Calculated properties

orthorhombic YScO3 (001) deposited on rhombohedral Ba2NF (10-14) was studied in r2SCAN+rVV10, where its work of separation equals 0.900 J/m^2, its d_min (film–substrate) equals 2.26 angstrom and its interface dipole barrier equals 1.74 eV.